First-principles data

r2SCAN gives trigonal F6 Ga1 Hg1 In1 [P312, #149] a cell volume per atom of 16.9 Å3/atom.
HSE06 gives rhombohedral O3 Sn1 Ti1 [R3̄, #148] a cell volume per atom of 17.4 Å3/atom.
r2SCAN gives orthorhombic Ga2 Pd2 Pt1 Rh1 [Pmc2₁, #26] a cell volume per atom of 14.5 Å3/atom.
r²SCAN+U gives rhombohedral F6 Hf1 Ni1 [R3̄, #148] a cell volume per atom of 14.2 Å3/atom.
HSE06+D3 predicts that kesterite CZGS [I4̄, #82] has a cell volume per atom of 18.1 Å3/atom.
r2SCAN predicts that AgSe [C2/c] has a cell volume per atom of 22.5 Å3/atom.
r2SCAN predicts that tetragonal Ca1 Pt3 Si1 [I4mm, #107] has a cell volume per atom of 17.8 Å3/atom.
SOGGA predicts that Al2B3P4As [R3m] has a cell volume per atom of 15.2 Å3/atom.
r2SCAN predicts that orthorhombic Co2 In1 Sc1 [Pmma, #51] has a cell volume per atom of 16.6 Å3/atom.
r2SCAN gives tetragonal Ag1 Mg2 Pd5 [I4/mmm, #139] a cell volume per atom of 15.5 Å3/atom.
r²SCAN+rVV10 predicts that triclinic C₁₂H₂₀CuN₁₀O₆ [P1̄, #2] has a cell volume per atom of 8.7 Å3/atom.
r2SCAN gives tetragonal Ba2 Fe1 Mo2 O9 Sr1 [P4mm, #99] a cell volume per atom of 13.1 Å3/atom.
r2SCAN gives orthorhombic P2 Pd4 Sr1 [Cmmm, #65] a cell volume per atom of 16.8 Å3/atom.
PET-OMat-S (machine-learned potential) gives orthorhombic Hf1 O8 Ti2 V1 [C222, #21] ((100) plane strained biaxially by +0.8%) a cell volume per atom of 12.4 Å3/atom.
MACE-MPA-0 (machine-learned potential) gives hexagonal ordered W₀.₅Mo₀.₅Co₃ [P6̄m2, #187] a cell volume per atom of 11.6 Å3/atom.
r2SCAN predicts that orthorhombic Mg2 O4 Pt1 [Imma, #74] has a cell volume per atom of 11.1 Å3/atom.